| Formula | Space group | Theory | Result |
|---|---|---|---|
| Na₃CrSiCO₇ | P2₁/m | r²SCAN | unit-cell volume 296.7 Å³; number of formula units Z 2 |
| LuInF₆ | R3̄ | r²SCAN+U | unit-cell volume (hexagonal axes, 24 atoms) 409.0 Å³ |
| ZnSnCTe | R3m | PBEsol | unit-cell volume (hexagonal axes) 254.4 Å³; number of atoms in the cell 12 |
| CdTiN₂ | I4₁/amd | mBEEF | unit-cell volume 184.9 Å³; number of formula units Z 4 |